First-principles data

We ran DFT-PBEsol on ordered Na1.5Li1.5Sb [#187] (remark: doubtful: the cell and its end members may not have kept one structure) and found that its excess enthalpy over a mechanical mixture of P63/mmc Na3Sb and P63/mmc Li3Sb is 59.43 meV/atom.